DFT results

monoclinic La5Al12 (No. 12) by r2SCAN meta-GGA => G 42 GPa, elastic modulus 103 GPa
hexagonal AuCu5 (No. 189) by TM => electronic DOS in a window of about ±0.2 eV centered on the Fermi energy 0.313 states/eV per atom
orthorhombic SrNiPdO4 (No. 74) by r²SCAN+U => electron band mass 0.92 m0
orthorhombic ZrPd2Si2 (No. 36) by r2SCAN meta-GGA => dNN(Pd–Si) 2.31 Å, dNN(Zr–Si) 2.83 Å
tetragonal La2Rh4Sn3As (No. 115) by r2SCAN meta-GGA => calculated band-gap energy (incl. SOC) 0.00 eV
rhombohedral FrRuF6 (No. 166) by MS0 => enthalpy of formation -2.16 eV per atom
BaCu2HfTe4 (I222) by r2SCAN meta-GGA => volume per atom 33.5 A^3/atom
Gd6NiTe2 (P-62m) by r²SCAN+rVV10 => magnetic moment 5.26 μB/atom
GeTeSe (P21/m) by vdW-DF3-opt2 => magnetic moment 0.00 μB/atom
cubic MnFe2Co (No. 216) by r2SCAN meta-GGA => magnetic moment 2.63 μB/atom
cubic Hf2C (No. 227) by PBEsol with spin–orbit coupling => resistivity ρ at 300 K 24.0 μΩ·cm
ZnInAlO4 (Cmcm) by r²SCAN, harmonic => max. phonon freq. (r2SCAN) 865 1/cm, softest cell-doubling zone-boundary phonon in r2SCAN (imaginary frequencies given as negative) 67 1/cm, r2SCAN first phonon gap ω_top/ω_bottom (no gap = 1) 1, r2SCAN rms vibrational amplitude of In per Cartesian direction at 0 K 0.0323 Å, average vibrational frequency of In (r2SCAN) 176 1/cm, mean force constant of In (r2SCAN) 274 N/m
Ba3GaPu2O9 (P3) by r²SCAN+U => depth of the opposite-spin VBM below the overall VBM 0.92 eV, opposite-spin conduction band edge above the CBM 0.48 eV
LaRuSn (C2/m) by r2SCAN meta-GGA => Re εr at 633 nm wavelength 4.6, ε2 at 633 nm 22
orthorhombic BaSn2IF5 (No. 51), electrons as charge carriers by HSE06 with spin–orbit coupling => peak τ-scaled power factor σS²/τ at 300 K under the constraint abs(S) ≥ 100 μV K⁻¹ 3.4 ×10¹⁰ W/(m K² s)
trigonal Sr2Ca4N3Cl3(0001) (No. 164) by r2SCAN meta-GGA => E_surf 0.62 J m-2
tetragonal SrMgSbF (No. 129) by r2SCAN meta-GGA => root-mean-square displacement of Sr along one axis at 0 K 0.046 Å, root-mean-square displacement of Mg along one axis at 0 K 0.059 Å, root-mean-square displacement of Sb along one axis at 0 K 0.040 Å, root-mean-square displacement of F along one axis at 0 K 0.066 Å
monoclinic WMoS2Se2 (No. 10), atomically thin sheet, 3L by r²SCAN+D3(BJ) => cleaving energy 0.49 J m-2
monoclinic Tl3U2PuSe6 (No. 12) by r²SCAN+rVV10 => volume per atom 29.9 A^3/atom
monoclinic Y2Ti2SiO9 (No. 12) by r2SCAN meta-GGA => electron band mass 2.70 m0
cubic Cs2AgGdCl6 (No. 225) by r²SCAN+rVV10 => electron density-of-states effective mass 27 m0, Nc at 300 K 3.5e+21 per cm³, E(next same-spin CB) − E(lowest CB) 0.06 eV, ΔE from CBM to opposite-spin CBM 1.05 eV, valence-band hole effective mass 1.1 m0, hole DOS effective mass 5.9 m0
FePSe (P21/c) by r²SCAN+rVV10 => volume per atom 14.3 A^3/atom
trigonal Mg6Rh2Cu (No. 164) by r2SCAN meta-GGA => unscreened free-electron (Drude) plasma energy 5.45 eV, smallest eigenvalue of the unscreened plasma frequency tensor 5.11 eV, energy of the lowest-lying plasmon 12.84 eV, plasmonic figure of merit −ε′/ε″ at 633 nm 0.31, solar absorptance αs (opaque) 33 %, visible light transmission (VLT) through a 10 nm film 32 %
orthorhombic HgCd3Ta4O14(011) (No. 53) by r2SCAN meta-GGA => E_surf 1.37 J m-2
InN(0001)B on Sb2Te3(0001), fit 2 by r²SCAN+rVV10 with HSE06 band edges => barrier height for holes going from the film to the substrate -0.0736 eV, barrier height for electrons going from the substrate to the film 0.399 eV
orthorhombic perovskite ScAlO3, Sc self-interstitial (Sc_i), in the growth environment that most promotes this defect by r²SCAN with HSE06 band edges (remark: further charges may be stable) => ΔEf(q = +2) with the Fermi energy at the VBM -0.39 eV, ΔEf(q = +1) with the Fermi energy at the VBM 4.19 eV
tetragonal Nb2Co2AlSb (No. 122) by r2SCAN meta-GGA => hole–LO-phonon Fröhlich coupling αh 0.233, polaronic binding energy of a hole 9.4 meV, polaron-renormalized hole effective mass 0.62 m0, average LO phonon energy 40 meV
SrLaAg10 (Pmmm) by r2SCAN meta-GGA => average Sr Bader charge 1.43 e, average La Bader charge 1.59 e, average Ag Bader charge -0.30 e
tetragonal CrMnCuAu (No. 119) by r2SCAN meta-GGA => 5d orbital population per Au atom (occupied states) 9.6, mean energy of the filled gold 5d states measured from the Fermi level -5.51 eV
orthorhombic Ta3Si (No. 62) by r2SCAN meta-GGA => average Ta Bader charge 0.50 e, average Si Bader charge -1.51 e
hexagonal LaZnSi (No. 194) by r2SCAN meta-GGA => bulk modulus K 81 GPa
tetragonal ZrMn3Pd12 (No. 123) by SevenNet-0 (machine-learned potential) => elastic stiffness c44 59.02 GPa, isotropic Poisson ratio (VRH) 0.354, longitudinal sound speed in the polycrystalline material 4.150 km s⁻¹, polycrystalline shear wave velocity 1.974 km s⁻¹, ΘD (elastic) 264.4 K